Calculated properties

rVV10 run on Bi2As3P3S12 (#6) finished: unit-cell volume (20 atoms) = 462.5 Å³, volume per atom = 23.13 Å³
PBEsol run on InAlSb2 (I-42d) finished: unit-cell volume = 508.8 Å³, number of formula units Z = 4, volume per atom = 31.80 Å³
r²SCAN+rVV10 run on GeSi8 (#11) finished: unit-cell volume = 374.6 Å³, number of formula units Z = 2
r2SCAN run on NiCu6Sn (#59) finished: unit-cell volume (Z = 10) = 1022 Å³
r²SCAN+rVV10 run on LiGaGe2Si5As2 (#156) finished: unit-cell volume (11 atoms) = 234.5 Å³
RPBE run on ordered Sc0.6Al0.4N (#12) finished: unit-cell volume (20 atoms) = 211.5 Å³
PET-OMat-S (machine-learned potential) run on SrPb4Te2Se3 (Cm) finished: unit-cell volume (20 atoms) = 652.3 Å³
r²SCAN+D3(BJ) run on BaPbI (R-3m) finished: unit-cell volume (hexagonal axes, Z = 6) = 789.2 Å³
r2SCAN run on B2 AuCd (#221) finished: unit-cell volume (Z = 1) = 37.86 Å³
PBE run on SnSi2O6 (C222) finished: unit-cell volume = 295.7 Å³, number of atoms in the cell = 18
PET-OMat-S+D3(BJ) (machine-learned potential) run on SbSeCl (Cmc21) finished: unit-cell volume = 335.0 Å³, number of atoms in the cell = 12
r²SCAN+rVV10 run on Sr6AsP2I3 (#12) finished: unit-cell volume (Z = 2) = 829.2 Å³